First-principles data

Calculations on a defect pair of a Si-on-C antisite defect and a Si-on-C antisite defect (SiC–SiC) in 4H-SiC with r2SCAN yield a lowest energy found relative to the nearest pair (charge 0, 4.35 Å apart) of 0.11 eV and a lowest energy found relative to the nearest pair (charge 0, 4.36 Å apart) of 0.04 eV.

Calculations on a defect pair of substitutional N and substitutional Si (NGe–SiGe) in diamond-cubic Ge (space group Fd-3m) with r2SCAN yield a lowest energy found relative to the nearest pair (charge +1, 4.01 Å apart) of 0.16 eV, a lowest energy found relative to the nearest pair (charge +1, 4.71 Å apart) of 0.11 eV and a lowest energy found relative to the nearest pair (charge +1, 5.68 Å apart) of 0.12 eV.

With r2SCAN, we obtain for a defect pair of O-site C and Ga-site Sn (CO–SnGa) in β-Ga2O3 a lowest energy found relative to the nearest pair (charge -1, 3.64 Å apart) of 0.70 eV.

With r2SCAN, we obtain for a defect pair of Ga-site Ge and Ga-site Sn (GeGa–SnGa) in alpha-GaN a lowest energy found relative to the nearest pair (charge +2, 4.5 Å apart) of -0.15 eV.

Calculations on P on S's site next to Ti on Mo's site in 2H-MoS2 (space group P63/mmc) with r2SCAN (remark: P_S–Ti_Mo(-3) may not be converged) yield a lowest energy found relative to the nearest pair (charge -3, 3.98 Å apart) of -0.58 eV, a lowest energy found relative to the nearest pair (charge -3, 4.61 Å apart) of -1.16 eV and a lowest energy found relative to the nearest pair (charge -3, 5.08 Å apart) of -0.61 eV.

Calculations on a defect pair of Hf-site Ti and Hf-site Zr (TiHf–ZrHf) in monoclinic HfO2 (space group P21/c) with r2SCAN yield a lowest energy found relative to the nearest pair (charge 0, 4.54 Å apart) of 0.01 eV.

Calculations on a defect pair of Mg-site Na and Mg-site Na (NaMg–NaMg) in MgO (space group Fm-3m) with r2SCAN yield a lowest energy found relative to the nearest pair (charge -2, 4.21 Å apart) of 0.13 eV.

Calculations on a defect pair of substitutional P and substitutional Sb (PSi–SbSi) in c-Si with r2SCAN yield a lowest energy found relative to the nearest pair (charge +2, 3.85 Å apart) of -0.26 eV, a lowest energy found relative to the nearest pair (charge +2, 4.52 Å apart) of -0.29 eV and a lowest energy found relative to the nearest pair (charge +2, 5.45 Å apart) of -0.34 eV.